First-principles data

Y2Se2Te (space group Immm) | vdW-DF-C09 | cell volume per atom: 30.8 A^3/atom
LaFeIrSi2 (space group I-4m2) | MACE-MPA-0 (machine-learned potential) | arithmetic mean of the Voigt and Reuss shear moduli: 80.15 GPa | Hill Young's modulus EH: 200.2 GPa | single-crystal elastic constant C11: 246.6 GPa | single-crystal elastic constant C12: 80.25 GPa | single-crystal elastic constant C13: 86.75 GPa | single-crystal elastic constant C33: 198.7 GPa